With r²SCAN+rVV10, we obtain for CsCaAlTe3 (Cmcm) a unit cell volume of 895.4 Å³, a number of formula units Z of 4 and a volume per atom of 37.31 Å³. Calculations on Cu2CoSnSe4 (C2) with TPSS yield a unit cell volume (Z = 2) of 368.7 Å³. Calculations on Cu2ZnO2 (#122) with r2SCAN yield a unit cell volume (Z = 4) of 243.4 Å³. Calculations on GeC7 (#215) with PBEsol yield a unit cell volume (8 atoms) of 57.18 Å³ and a volume per atom of 7.148 Å³. Calculations on KMgNiF7 (#12) with r2SCAN yield a unit cell volume (40 atoms) of 492.4 Å³. Calculations on Zn5Te3Se2 (P21) with r²SCAN+rVV10 yield a unit cell volume (20 atoms) of 514.8 Å³ and a volume per atom of 25.74 Å³. Calculations on NbWSe3Te (P3m1) with optB88-vdW yield a unit cell volume of 140.6 Å³, a number of formula units Z of 1 and a volume per atom of 23.43 Å³. Calculations on FeNi2 (#8) with r2SCAN yield a unit cell volume (12 atoms) of 131.6 Å³ and a volume per atom of 10.97 Å³. With PET-MAD-S 1.6 (machine-learned potential), we obtain for magnesium silicide (Mg2Si) (#225) a unit cell volume of 253.7 Å³ and a number of formula units Z of 4. Calculations on SnSi2O6 (#5) with rigid-ion Morse (force field) yield a unit cell volume of 266.8 Å³ and a number of atoms in the cell of 18. Calculations on KLiAg3NBr2 (#160) with r2SCAN yield a unit cell volume (hexagonal axes) of 526.2 Å³ and a number of atoms in the cell of 24. Calculations on NaTi2Cl6 (P-31m) with r2SCAN yield a unit cell volume of 212.1 Å³ and a number of atoms in the cell of 9.